When In3Ba5 (P4/ncc) is calculated with r²SCAN, the Ba 5p orbital occupancy per atom is 6.0, the centre of gravity of the occupied Ba 5p states with respect to the Fermi energy is -14.35 eV, the In 5s orbital occupancy per atom is 1.6, the centre of gravity of the occupied In 5s states with respect to the Fermi energy is -4.90 eV, the In 5p orbital occupancy per atom is 3.1 and the centre of gravity of the occupied In 5p states with respect to the Fermi energy is -0.81 eV.
We ran r²SCAN on La3WO9B (P6_3) (at 300 kelvin) and found that its phonon frequency below which 50% of the heat is carried for a grain size of 100 nm is 60 cm-1 and its phonon frequency below which 90% of the heat is carried for a grain size of 100 nm is 313 cm-1.